Simulation summary

## trigonal SrMg2As2 in P-3m1, no. 164
r²SCAN+rVV10 results
Sr c-axis RMS displacement at 298 K: 0.092 Å
r.m.s. amplitude of thermal vibration of Sr transverse to the c-axis at T = 298 K: 0.093 Å
Mg c-axis RMS displacement at 298 K: 0.094 Å
r.m.s. amplitude of thermal vibration of Mg transverse to the c-axis at T = 298 K: 0.096 Å
As c-axis RMS displacement at 298 K: 0.085 Å
r.m.s. amplitude of thermal vibration of As transverse to the c-axis at T = 298 K: 0.084 Å

## monoclinic SrAgScS3 in P21/m, no. 11
r²SCAN results
square root of the a-axis mean-square displacement of Ag at 298 K: 0.188 Å
u_rms(Ag) along b at 298 K: 0.150 Å
Ag c-axis RMS displacement at 298 K: 0.114 Å
square root of the a-axis mean-square displacement of Sr at 298 K: 0.111 Å
u_rms(Sr) along b at 298 K: 0.089 Å
Sr c-axis RMS displacement at 298 K: 0.114 Å

## wolframite indium tantalate
r²SCAN results
square root of the a-axis mean-square displacement of In at 298 K: 0.064 Å
u_rms(In) along b at 298 K: 0.067 Å
In c-axis RMS displacement at 298 K: 0.063 Å
square root of the a-axis mean-square displacement of Ta at 298 K: 0.059 Å
u_rms(Ta) along b at 298 K: 0.058 Å
Ta c-axis RMS displacement at 298 K: 0.056 Å

## schafarzikite-type zinc antimonite
r²SCAN results
Zn c-axis RMS displacement at 298 K: 0.083 Å
r.m.s. amplitude of thermal vibration of Zn transverse to the c-axis at T = 298 K: 0.119 Å
Sb c-axis RMS displacement at 298 K: 0.100 Å
r.m.s. amplitude of thermal vibration of Sb transverse to the c-axis at T = 298 K: 0.113 Å
O c-axis RMS displacement at 298 K: 0.095 Å
r.m.s. amplitude of thermal vibration of O transverse to the c-axis at T = 298 K: 0.138 Å

## Ga3AlO6 in P-1
r²SCAN results
square root of the a-axis mean-square displacement of O at 298 K: 0.066 Å
u_rms(O) along b at 298 K: 0.071 Å
O c-axis RMS displacement at 298 K: 0.071 Å

## monoclinic Ca4Hf4O11 in Pm, no. 6
r²SCAN results
square root of the a-axis mean-square displacement of Ca at 298 K: 0.088 Å
u_rms(Ca) along b at 298 K: 0.095 Å
Ca c-axis RMS displacement at 298 K: 0.085 Å
square root of the a-axis mean-square displacement of Hf at 298 K: 0.057 Å
u_rms(Hf) along b at 298 K: 0.062 Å
Hf c-axis RMS displacement at 298 K: 0.056 Å

## MnRh2Te2Se2 in C2/m
r²SCAN results
square root of the a-axis mean-square displacement of Mn at 298 K: 0.098 Å
u_rms(Mn) along b at 298 K: 0.114 Å
Mn c-axis RMS displacement at 298 K: 0.125 Å
square root of the a-axis mean-square displacement of Rh at 298 K: 0.088 Å
u_rms(Rh) along b at 298 K: 0.074 Å
Rh c-axis RMS displacement at 298 K: 0.073 Å

## rhombohedral Al3O3(PO4) in R3m, no. 160
r²SCAN results
Al c-axis RMS displacement at 298 K: 0.059 Å
r.m.s. amplitude of thermal vibration of Al transverse to the c-axis at T = 298 K: 0.061 Å
P c-axis RMS displacement at 298 K: 0.049 Å
r.m.s. amplitude of thermal vibration of P transverse to the c-axis at T = 298 K: 0.062 Å
O c-axis RMS displacement at 298 K: 0.077 Å
r.m.s. amplitude of thermal vibration of O transverse to the c-axis at T = 298 K: 0.080 Å

## monoclinic FePO4·2H2O in P21/c, no. 14
r²SCAN+U results
square root of the a-axis mean-square displacement of Fe at 298 K: 0.075 Å
u_rms(Fe) along b at 298 K: 0.075 Å
Fe c-axis RMS displacement at 298 K: 0.083 Å
square root of the a-axis mean-square displacement of H at 298 K: 0.148 Å
u_rms(H) along b at 298 K: 0.175 Å
H c-axis RMS displacement at 298 K: 0.176 Å

## hexagonal zinc telluride in P63mc, no. 186
r²SCAN+rVV10 results
Zn c-axis RMS displacement at 298 K: 0.120 Å
r.m.s. amplitude of thermal vibration of Zn transverse to the c-axis at T = 298 K: 0.123 Å
Te c-axis RMS displacement at 298 K: 0.101 Å
r.m.s. amplitude of thermal vibration of Te transverse to the c-axis at T = 298 K: 0.106 Å

## orthorhombic barium zinc fluoride in Cmc21, no. 36
r²SCAN results
square root of the a-axis mean-square displacement of F at 298 K: 0.122 Å
u_rms(F) along b at 298 K: 0.142 Å
F c-axis RMS displacement at 298 K: 0.127 Å

## orthorhombic SrV2O(PO4)2 in Pnma, no. 62
r²SCAN+U results
square root of the a-axis mean-square displacement of P at 298 K: 0.071 Å
u_rms(P) along b at 298 K: 0.064 Å
P c-axis RMS displacement at 298 K: 0.090 Å
square root of the a-axis mean-square displacement of O at 298 K: 0.097 Å
u_rms(O) along b at 298 K: 0.094 Å
O c-axis RMS displacement at 298 K: 0.116 Å

## CuGaSiSe4 in I-4
r²SCAN results
Cu c-axis RMS displacement at 298 K: 0.125 Å
r.m.s. amplitude of thermal vibration of Cu transverse to the c-axis at T = 298 K: 0.127 Å
Ga c-axis RMS displacement at 298 K: 0.101 Å
r.m.s. amplitude of thermal vibration of Ga transverse to the c-axis at T = 298 K: 0.098 Å
Si c-axis RMS displacement at 298 K: 0.088 Å
r.m.s. amplitude of thermal vibration of Si transverse to the c-axis at T = 298 K: 0.097 Å

## orthorhombic BaGa2Te4 in Cccm, no. 66
r²SCAN+rVV10 results
square root of the a-axis mean-square displacement of Te at 298 K: 0.119 Å
u_rms(Te) along b at 298 K: 0.123 Å
Te c-axis RMS displacement at 298 K: 0.123 Å

## orthorhombic Ba4GaSbO8 in Cmmm, no. 65
r²SCAN results
square root of the a-axis mean-square displacement of Sb at 298 K: 0.059 Å
u_rms(Sb) along b at 298 K: 0.061 Å
Sb c-axis RMS displacement at 298 K: 0.059 Å
square root of the a-axis mean-square displacement of O at 298 K: 0.092 Å
u_rms(O) along b at 298 K: 0.087 Å
O c-axis RMS displacement at 298 K: 0.091 Å

## CaSn2F6 in C2/c
r²SCAN results
square root of the a-axis mean-square displacement of Ca at 298 K: 0.113 Å
u_rms(Ca) along b at 298 K: 0.129 Å
Ca c-axis RMS displacement at 298 K: 0.121 Å
square root of the a-axis mean-square displacement of Sn at 298 K: 0.117 Å
u_rms(Sn) along b at 298 K: 0.132 Å
Sn c-axis RMS displacement at 298 K: 0.132 Å